First-principles data

Calculations on ZnO (10-10) covered by Pt3Ga with DFT (r2SCAN) yield an interfacial energy σ of 1.00 J/m2.
With r2SCAN+rVV10, we obtain for Ba2Mg2Sb3 (space group C2/m) a bulk-to-shear modulus ratio of 1.54, a longitudinal speed of sound of 3.84 km/s, a shear sound velocity of 2.27 km/s, a v_m of 2.51 km/s, a Debye characteristic temperature of 231 K and a minimum lattice contribution to the thermal conductivity of 0.44 W m-1 K-1.